| Compound | Space group | Functional | Result |
|---|---|---|---|
| Sc5Au3 | P4/mmm | MACE-MPA-0 (machine-learned potential) | c44 41.16 GPa; Poisson's ratio (Hill) 0.286; longitudinal sound velocity vl (polycrystalline) 3.401 km/s; isotropic aggregate VS 1.863 km/s; θD^el 223.8 K |
| SnTe2 | P6_3mc | r2SCAN+rVV10 | interband ε2 at 3 eV 12; interband ε2 at 5 eV 9.6 |